Q: What does r2SCAN meta-GGA give for Cs₃Ag₂O₄ (Cmcm)?
A: The E_f is -0.90 eV atom⁻¹.

Q: What does r2SCAN+rVV10 give for P42/mnm Ti2N(210) on Im-3m W(100), fit 3?
A: The W_sep is 5.33 J/m^2, the closest atomic contact across the interface is 2.08 Å and the work function difference (Ti₂N minus W) is -0.300 eV.